Computed values

| Crystal | Space group | Theory | Result |
|---|---|---|---|
| LaRbS4 | P4/nbm | HSE | unit cell volume 318.6 Å³; number of formula units Z 2 |
| ZrHfCSe | P-3m1 | r²SCAN | unit cell volume (Z = 2) 129.4 Å³ |
| SnCaO2 | Pmma | GGA-PBEsol | unit cell volume (8 atoms) 121.6 Å³ |
| Ga3AlZn4Ca2 | C222 | GGA-PBEsol | conventional cell volume 369.0 Å³; number of formula units Z 2 |
| A-type gadolinium oxide | - | r²SCAN | volume of the unit cell (5 atoms) 70.98 Å³ |
| Zn6SeSTe4 | I222 | r2SCAN+rVV10 | conventional cell volume 557.5 Å³; number of formula units Z 2 |
| W3Sb7 | Im-3m | r²SCAN | cell volume V (Z = 4) 892.9 Å³ |
| NaV2O4 | C2/c | BEEF-vdW | conventional cell volume (Z = 4) 337.7 Å³ |
| La4N3F | Cmmm | r²SCAN | unit cell volume 292.6 Å³; number of atoms in the cell 16 |
| RhPdNiS4 | Imma | r²SCAN | volume of the unit cell 466.8 Å³; number of formula units Z 4 |
| AuCuY2Mg3 | Amm2 | r²SCAN | volume of the unit cell (14 atoms) 325.4 Å³ |
| NiFeO2 | C2/m | GGA-PBEsol | unit cell volume (8 atoms) 72.60 Å³ |
| Pd4Sc2LuSi4 | Immm | r²SCAN | unit-cell volume (22 atoms) 360.1 Å³; volume per atom 16.37 Å³ |
| manganese fluorosilicate | P-31c | r2SCAN+U | conventional cell volume (Z = 2) 185.8 Å³ |
| PbGa4O7 | Pmn21 | r²SCAN | cell volume V 347.8 Å³; number of formula units Z 2 |
| GaNiPt4 | Cmmm | r²SCAN | conventional cell volume 171.5 Å³; number of atoms in the cell 12 |